First-principles data

Formula & Symmetry & Functional & Remark & Bulk over shear modulus & Longitudinal sound speed [km/s] & Transverse sound speed [km/s] & Mean sound speed [km/s] & Debye temperature [K] & Minimum lattice thermal conductivity [W/(m K)] & lab value \\
\hline
LaPtInGa2 & P4/nmm & r²SCAN & metallic, and in good metals electrons carry most of the heat & 2.69 & 3.85 & 1.92 & 2.15 & 230 & 0.55 & - \\
Ba4InTaO8 & Cmmm & r²SCAN & - & 2.09 & 5.10 & 2.76 & 3.08 & 360 & 0.91 & - \\
Cs2AgNbS4 & Fddd & r²SCAN+rVV10 & - & 2.47 & 2.75 & 1.41 & 1.58 & 149 & 0.31 & - \\
ordered Zr0.5Ti0.5O2 & P2/c & r²SCAN & - & 2.32 & 7.75 & 4.05 & 4.53 & 615 & 1.8 & - \\
ScFe2Ge2 & I4/mmm & r²SCAN & metallic, and in good metals electrons carry most of the heat & 2.25 & 5.44 & 2.88 & 3.22 & 384 & 1.0 & - \\
Hf15SiO32 & P1 & r²SCAN & - & 2.16 & 5.71 & 3.06 & 3.41 & 451 & 1.3 & - \\
Y2Mo2Si2C & C2/m & r²SCAN & metallic, and in good metals electrons carry most of the heat & 1.87 & 6.49 & 3.62 & 4.03 & 462 & 1.1 & - \\
ScHfPd4Si2 & Amm2 & r²SCAN & metallic, and in good metals electrons carry most of the heat & 2.46 & 5.32 & 2.73 & 3.06 & 363 & 0.95 & - \\
CrThSe3 & Pnma & r²SCAN & - & 2.15 & 3.93 & 2.11 & 2.35 & 243 & 0.55 & - \\
La2Au4GeBi & P-3m1 & r²SCAN & metallic, and in good metals electrons carry most of the heat & 5.17 & 2.98 & 1.17 & 1.33 & 137 & 0.35 & - \\
Ti2Pt9Ga & P4/mmm & r²SCAN & metallic, and in good metals electrons carry most of the heat & 2.51 & 4.65 & 2.37 & 2.66 & 321 & 0.86 & - \\
BaCaMgAsP & Cmc21 & r²SCAN+rVV10 & - & 1.54 & 4.78 & 2.82 & 3.12 & 309 & 0.64 & - \\
SrAg2SnSe3S & P1 & r²SCAN+rVV10 & - & 2.86 & 3.26 & 1.59 & 1.79 & 181 & 0.41 & - \\
Y4N3F & Cmmm & r²SCAN & metallic, and in good metals electrons carry most of the heat & 1.48 & 6.82 & 4.06 & 4.50 & 547 & 1.4 & - \\
TaRu3 & Imm2 & r²SCAN & metallic, and in good metals electrons carry most of the heat & 2.10 & 5.92 & 3.19 & 3.56 & 435 & 1.2 & - \\
SrNi2GeAs & I4mm & r²SCAN & metallic, and in good metals electrons carry most of the heat & 1.90 & 4.36 & 2.42 & 2.70 & 308 & 0.75 & - \\
copper germanium sulfide & Fdd2 & r²SCAN & - & 2.24 & 5.41 & 2.86 & 3.20 & 361 & 0.89 & Cu2GeS3 (Cc): Debye temperature = 254 K (300 K); Cu2GeS3 (high-temperature cubic, F-43m): longitudinal speed of sound = 5.66 km/s (polycrystal, ultrasonic) \\
Sr2Au5Sn2 & C2/m & r²SCAN & metallic, and in good metals electrons carry most of the heat & 4.12 & 2.74 & 1.17 & 1.32 & 134 & 0.33 & - \\
HfPd6Cu & P4/mmm & r²SCAN & metallic, and in good metals electrons carry most of the heat & 3.26 & 4.60 & 2.15 & 2.42 & 292 & 0.81 & - \\
La6SnSb2Te3 & C2/m & r²SCAN+rVV10 & metallic, and in good metals electrons carry most of the heat & 1.81 & 3.95 & 2.23 & 2.48 & 226 & 0.44 & - \\
Ni3ZnB2 & C2/m & r²SCAN & metallic, and in good metals electrons carry most of the heat & 2.28 & 6.57 & 3.46 & 3.87 & 550 & 1.7 & - \\
BaCrN2 & Cmce & r²SCAN & - & 3.32 & 4.75 & 2.20 & 2.48 & 292 & 0.79 & - \\
Cs4Ag2SbP & Amm2 & r²SCAN+rVV10 & - & 2.95 & 2.35 & 1.14 & 1.28 & 114 & 0.23 & - \\
BaPdBi2 & Cmmm & r²SCAN+rVV10 & metallic, and in good metals electrons carry most of the heat & 2.61 & 2.94 & 1.48 & 1.66 & 158 & 0.34 & - \\
BaYFeO4 & Pnma & r²SCAN+U & - & 1.96 & 6.28 & 3.46 & 3.86 & 479 & 1.3 & - \\
Ba3Ca2Mg3 & Immm & r²SCAN & metallic, and in good metals electrons carry most of the heat & 1.56 & 3.26 & 1.92 & 2.13 & 181 & 0.32 & - \\
CrNb2Se4 & C2/m & r²SCAN & metallic, and in good metals electrons carry most of the heat & 1.65 & 4.69 & 2.71 & 3.01 & 331 & 0.77 & - \\
HfZr2As3 & Immm & r²SCAN & metallic, and in good metals electrons carry most of the heat & 1.88 & 5.21 & 2.90 & 3.23 & 354 & 0.83 & - \\
YScRu & P-62m & r²SCAN & metallic, and in good metals electrons carry most of the heat & 3.09 & 4.75 & 2.26 & 2.54 & 272 & 0.67 & - \\
EuNiGe & P21/c & r²SCAN & metallic, and in good metals electrons carry most of the heat & 2.19 & 3.58 & 1.91 & 2.13 & 233 & 0.55 & - \\
SrAgScSe2S & Cmcm & r²SCAN & - & 1.89 & 4.33 & 2.41 & 2.68 & 281 & 0.63 & - \\
LiAgF4 & C2/c & r²SCAN & - & 1.86 & 4.00 & 2.24 & 2.49 & 324 & 0.90 & - \\